Within DFT-r2SCAN, Y3RuZn in Fmmm is found to have an E_hull of 31 meV atom⁻¹, an E_coh of 4.36 eV per atom, a density of states at the Fermi level of 0.75 per eV per atom, a bare Sommerfeld coefficient of 8.80 mJ/(mol K²) and a D_calc of 6.04 g cm⁻³. Within DFT-r2SCAN, NiRh3Pt4 in I4/mmm is found to have an E_hull of 18 meV atom⁻¹, an E_coh of 5.51 eV per atom, a density of states at the Fermi level of 1.22 per eV per atom, a bare Sommerfeld coefficient of 23.04 mJ/(mol K²), a D_calc of 16.7 g cm⁻³ and an E_form (SOC) of -0.047 eV per atom. Within PBEsol+DMFT, SrCu3SO3 in Pm is found to have a Sommerfeld coefficient γ of 11.472 mJ/(mol K²). Within r2SCAN+rVV10, CdS in P63mc is found to have a S_vib at 50 K of 13.8 J/(mol K), a S_vib at 100 K of 30.0 J/(mol K), a S_vib at 200 K of 55.6 J/(mol K), a S_vib at 298 K of 73.4 J/(mol K), a S_vib at 600 K of 106.8 J/(mol K) and a S_vib at 1000 K of 132.0 J/(mol K). When CdS (wurtzite, P63mc) is measured, the standard entropy is 71 J/(mol K) (298 K). Within PBEsol+DMFT, Rh4Co2Al3Pt3 in Cmmm (1/1 SL) is found to have a Sommerfeld coefficient γ of 84.25 mJ/(mol K²). Within DFT (LDA), Fe in Fm-3m (at 2.5 GPa) (remark: doubtful) is found to have a linear CTE α_avg (300 K) of 8.161 10⁻⁶/K, a macroscopic Grüneisen parameter at 300 K of 2.120, a CP(T = 300 K) of 23.99 J/(mol K) and an entropy at 298.15 K of 25.36 J/(mol K). In the lab, Fe (Im-3m) at ambient pressure shows a heat capacity of 25.7 J/(mol K) (300 K). In the lab, Fe (bcc, Im-3m) at ambient pressure shows a Grüneisen parameter of 1.6. In the lab, Fe (α, Im-3m) at ambient pressure shows a linear thermal expansion coefficient of 12 10⁻⁶/K and a standard entropy of 27.28 J/(mol K) (298.15 K). iron(II) titanate (FeTiO3) in Cc was studied in r2SCAN+U, where its molar heat capacity at constant volume at 50 K equals 9.0 J/(mol K), its molar heat capacity at constant volume at 100 K equals 34.5 J/(mol K), its molar heat capacity at constant volume at 200 K equals 75.5 J/(mol K), its molar heat capacity at constant volume at 298 K equals 96.0 J/(mol K), its molar heat capacity at constant volume at 600 K equals 116.0 J/(mol K) and its molar heat capacity at constant volume at 1000 K equals 121.5 J/(mol K). As measured, FeTiO3 (ilmenite, R-3) has a heat capacity of 99.5 J/(mol K) (298 K). Within DFT-r2SCAN, AgAu3Zn in P-1 is found to have an E_hull of 0.0 meV atom⁻¹, an E_coh of 3.06 eV per atom, a density of states at the Fermi level of 0.26 per eV per atom, a bare Sommerfeld coefficient of 3.00 mJ/(mol K²), a D_calc of 15.17 g cm⁻³ and an E_form (SOC) of -0.143 eV per atom. Cu2MgO4 in R3m was studied in DFT-r2SCAN, where its S_vib at 50 K equals 4.2 J/(mol K), its S_vib at 100 K equals 21.7 J/(mol K), its S_vib at 200 K equals 71.4 J/(mol K), its S_vib at 298 K equals 119.0 J/(mol K), its S_vib at 600 K equals 224.7 J/(mol K) and its S_vib at 1000 K equals 309.4 J/(mol K). Within DFT-r2SCAN, HfTa3C2As2 in P3m1 is found to have an E_hull of 1 meV atom⁻¹, an E_coh of 7.20 eV per atom, a density of states at the Fermi level of 0.23 per eV per atom, a bare Sommerfeld coefficient of 4.32 mJ/(mol K²), a D_calc of 12.8 g cm⁻³ and an E_form (SOC) of -0.797 eV per atom. Within DFT-r2SCAN, YMg2Cu2 in P21/m is found to have an E_hull of 69 meV atom⁻¹, an E_coh of 3.18 eV per atom, a density of states at the Fermi level of 0.47 per eV per atom, a bare Sommerfeld coefficient of 5.55 mJ/(mol K²) and a D_calc of 4.46 g cm⁻³. Within DFT-r2SCAN, Ca3Si in Pnma is found to have an E_hull of 73 meV atom⁻¹, an E_coh of 3.06 eV per atom, a density of states at the Fermi level of 0.23 per eV per atom, a bare Sommerfeld coefficient of 2.20 mJ/(mol K²) and a D_calc of 1.94 g cm⁻³. Within r2SCAN+rVV10, niobium oxytrifluoride (NbOF3) in Cmcm is found to have a S_vib at 50 K of 9.0 J/(mol K), a S_vib at 100 K of 32.5 J/(mol K), a S_vib at 200 K of 78.5 J/(mol K), a S_vib at 298 K of 115.0 J/(mol K), a S_vib at 600 K of 191.5 J/(mol K) and a S_vib at 1000 K of 252.5 J/(mol K). amorphous tantalum aluminum oxide (Al/(Ta+Al) = 0.28) was studied in r2SCAN+rVV10 (remark: a learned potential made the glass), where its vibrational entropy at 300 K equals 2.30 k_B per atom and its E_ZPE equals 76.1 meV atom⁻¹. Within DFT-r2SCAN, TiPd12Sn3 in P4/mmm is found to have an E_hull of 0.0 meV atom⁻¹, an E_coh of 4.52 eV per atom, a density of states at the Fermi level of 0.23 per eV per atom, a bare Sommerfeld coefficient of 8.8 mJ/(mol K²), a D_calc of 11.11 g cm⁻³ and an E_form (SOC) of -0.537 eV per atom. Pr2Br5 in P21/m was studied in r2SCAN+rVV10, where its S_vib at 50 K equals 48.3 J/(mol K), its S_vib at 100 K equals 126.7 J/(mol K), its S_vib at 200 K equals 233.8 J/(mol K), its S_vib at 298 K equals 301.0 J/(mol K), its S_vib at 600 K equals 421.4 J/(mol K) and its S_vib at 1000 K equals 509.6 J/(mol K).